First-principles data

| Crystal | Space group | Method | Remark | Result |
|---|---|---|---|---|
| Mg6SeTe5 | P3m1, No. 156 | PBEsol | doubtful | conventional cell volume (12 atoms) 384.5 Å³; volume per atom 32.04 Å³ |
| Ba3PCl3 | Pm-3m, No. 221 | BEEF-vdW | - | volume of the conventional unit cell (Z = 1) 267.6 Å³ |
| In2Se3 | Cm | r²SCAN+D3(BJ)-ATM | - | unit cell volume (Z = 2) 262.9 Å³ |
| Zr5GaBi | P-6, No. 174 | r2SCAN | - | cell volume 1414 Å³; number of formula units Z 9 |
| MgPtH4 | Immm, No. 71 | OFR2 | - | unit-cell volume 117.0 Å³; number of formula units Z 2; volume per atom 9.751 Å³ |
| YScAlN3 | Cm, No. 8 | PBEsol | - | volume of the unit cell (Z = 4) 277.0 Å³ |
| In3Cr2Cl9 | P6_3/mmc, No. 194 | r²SCAN+U+rVV10 | - | unit-cell volume 695.5 Å³; number of formula units Z 2 |
| α-Sn | Fd-3m | GFN1-xTB (tight binding) | - | cell volume V (8 atoms) 275.5 Å³ |
| Ca15Cu16FeO32 | I4/mmm, No. 139 | r²SCAN+U | - | conventional cell volume (Z = 2) 1482 Å³ |
| ScCo3C | Pm-3m, No. 221 | GAM | - | unit cell volume 54.73 Å³; number of atoms in the cell 5 |
| Ru3Ir | Imm2, No. 44 | PBEsol | - | cell volume V (8 atoms) 107.8 Å³; volume per atom 13.48 Å³ |
| Nb2VMoCr8 | P-4m2 | r2SCAN | - | unit cell volume (12 atoms) 157.5 Å³ |
| RbCsPtI6 | F-43m, No. 216 | PET-OMat-S (machine-learned potential) | - | cell volume (Z = 4) 1577 Å³ |
| γ-ZrNiH3 | - | r2SCAN | - | unit cell volume 157.6 Å³; number of formula units Z 4 |
| NaBaPtSb | F-43m | r2SCAN | - | cell volume V (16 atoms) 394.2 Å³ |
| RaNiIO6 | P312, No. 149 | r2SCAN | - | conventional cell volume (Z = 1) 136.6 Å³ |
| Nb2O5 | Cmmm | PBE | - | unit cell volume 197.0 Å³; number of formula units Z 2 |
| CsCuNpS3 | Cmcm | r2SCAN | - | volume of the conventional unit cell 637.9 Å³; number of atoms in the cell 24 |
| HfZrV2S8 | P1, No. 1 | MACE-MPA-0 (machine-learned potential) | - | cell volume 217.2 Å³; number of formula units Z 1 |
| CaMgSn2O6 | Pmn2_1, No. 31 | MACE-MPA-0 (machine-learned potential) | - | unit cell volume (Z = 2) 241.3 Å³ |
| LiSbS2 | R-3m | r2SCAN | - | volume of the conventional unit cell (hexagonal axes, Z = 3) 245.4 Å³; volume per atom 20.45 Å³ |
| Ga3PAs2 | Pm, No. 6 | GFN1-xTB (tight binding) | - | cell volume V 282.1 Å³; number of formula units Z 2 |
| Mn2ZrF8·6H2O | C2/c, No. 15 | r²SCAN+U+rVV10 | - | conventional cell volume (116 atoms) 1046 Å³ |
| Sr16Mn7SnMo8O48 | P-1, No. 2 | r²SCAN+U | - | unit cell volume (80 atoms) 1031 Å³ |
| LaYTe3 | Cmcm, No. 63 | BEEF-vdW | - | unit cell volume 695.0 Å³; number of formula units Z 4; volume per atom 34.75 Å³ |
| Ba2AcLaO4I2 | Cm | r2SCAN | - | volume of the conventional unit cell (Z = 4) 1078 Å³; volume per atom 26.95 Å³ |
| Cd4HgTe3Se2 | Imm2, No. 44 | Stillinger-Weber (force field) | - | unit-cell volume 627.3 Å³; number of formula units Z 2; volume per atom 31.37 Å³ |
| HfTi2C2As | P63/mmc | r2SCAN | - | unit cell volume 156.4 Å³; number of formula units Z 2 |
| K2LiBe2F7 | P-42_1m, No. 113 | r2SCAN | - | unit cell volume 328.1 Å³; number of formula units Z 2 |
| K2IrInH6 | Fm-3m, No. 225 | r²SCANh | - | unit cell volume 546.4 Å³; number of atoms in the cell 40 |
| Ba3Cd | P4/mmm, No. 123 | r2SCAN | - | conventional cell volume (Z = 1) 209.3 Å³ |
| Ti2HgO | P-3m1, No. 164 | r2SCAN | - | cell volume V (8 atoms) 114.1 Å³; volume per atom 14.26 Å³ |